TaAs (I41md, No. 109) was studied in PET-OMAD-S (machine-learned potential), where its conventional cell volume (Z = 4) equals 136.6 Å³ and its volume per atom equals 17.07 Å³. Within DFT-r2SCAN, Ti2Cu4Zn (R-3m, No. 166) is found to have a conventional cell volume (hexagonal axes) of 277.6 Å³ and a number of formula units Z of 3. gamma-TeO2 was studied in MACE-MPA-0 (machine-learned potential), where its conventional cell volume equals 203.7 Å³ and its number of atoms in the cell equals 12. Within PET-OMat-S (machine-learned potential), Ni9InSb2 (P-3m1) is found to have a conventional cell volume (Z = 1) of 154.6 Å³ and a volume per atom of 12.88 Å³. Within DFT (LDA), Ti2N2Se (P63/mmc) is found to have a conventional cell volume (Z = 2) of 123.1 Å³. Sn6Ge7Te10S3 (R3) was studied in r2SCAN+rVV10, where its conventional cell volume (hexagonal axes) equals 2186 Å³ and its number of atoms in the cell equals 78. Within DFT-PBEsol, MgCePd (P-62m, No. 189) is found to have a conventional cell volume (Z = 3) of 196.0 Å³. Within DFT-HSE06, SrSn(PO4)2 (C2/c, No. 15) is found to have a conventional cell volume of 648.0 Å³, a number of formula units Z of 4 and a volume per atom of 13.50 Å³. GaBrI2 (Cm) was studied in PET-OMAD-S+D3(BJ) (machine-learned potential), where its conventional cell volume (8 atoms) equals 267.3 Å³. Within DFT-r2SCAN, Mn7PdN2 (P4/mmm, No. 123) is found to have a conventional cell volume (10 atoms) of 126.0 Å³. Within PET-MAD-S 1.6 (machine-learned potential), Cs2ScInF6 (Fm-3m, No. 225) is found to have a conventional cell volume of 810.9 Å³ and a number of atoms in the cell of 40. Within PET-OMAD-S (machine-learned potential), Ti4GeC3 (P-43m, No. 215) is found to have a conventional cell volume of 119.9 Å³, a number of atoms in the cell of 8 and a volume per atom of 14.99 Å³.